Computed values

According to DFT-PBE, chalcopyrite zinc silicon phosphide has a unit cell volume (Z = 4) of 312.0 Å³ and a volume per atom of 19.50 Å³.
According to rigid-ion Morse (force field), Zr3GeO8 in Immm has a unit cell volume of 287.2 Å³ and a number of atoms in the cell of 24.
According to DFT (r2SCAN), MoCr3N in Pm-3m has a unit cell volume (Z = 1) of 58.05 Å³.
According to hybrid DFT (HSE06), thorium(IV) nitride in No. 166 has a unit cell volume (hexagonal axes, 21 atoms) of 352.8 Å³.
According to DFT (r2SCAN), GaAlBN3 in Cc has a volume of the unit cell (24 atoms) of 215.3 Å³.
At the DFT (r2SCAN) level, La2Pd4Al3 intermetallic in No. 64 shows a unit-cell volume (36 atoms) of 694.4 Å³ and a volume per atom of 19.29 Å³.
At the r2SCAN+rVV10 level, La4IrAsSe2 in No. 10 shows a conventional cell volume of 227.7 Å³ and a number of formula units Z of 1.
According to DFT (LDA), SnGeI4 in No. 10 has a volume of the unit cell of 218.3 Å³ and a number of formula units Z of 1.
At the hybrid DFT (HSE06) level, BaSi2O5 in Pnma shows a conventional cell volume (32 atoms) of 488.3 Å³ and a volume per atom of 15.26 Å³.
At the HISS+SOC level, ZrV3 intermetallic in No. 129 (remark: doubtful: it relaxed to a cell whose proportions differ from the given one's by over 8%) shows a unit cell volume of 125.2 Å³, a number of atoms in the cell of 8 and a volume per atom of 15.66 Å³.
At the hybrid DFT (HSE06) level, A15 Mo3Ir shows a volume of the conventional unit cell of 120.7 Å³ and a number of formula units Z of 2.
At the DFT (r2SCAN) level, TiMo intermetallic in No. 67 shows a conventional cell volume of 130.1 Å³ and a number of formula units Z of 4.
At the MACE-MPA-0 (machine-learned potential) level, Cs2TiWN4 (cesium titanium tungsten nitride) in No. 82 shows a conventional cell volume of 325.2 Å³ and a number of atoms in the cell of 16.
According to optB88-vdW, CsRbAgBi intermetallic in No. 38 has a unit cell volume (16 atoms) of 658.1 Å³.
At the PET-OMAD-S (machine-learned potential) level, CsCl-type CsBr in Pm-3m shows a unit cell volume of 76.12 Å³ and a number of formula units Z of 1.
According to DFT-PBEsol, BaAu2Ga2 intermetallic in No. 139 has a volume of the conventional unit cell (Z = 2) of 224.3 Å³ and a volume per atom of 22.43 Å³.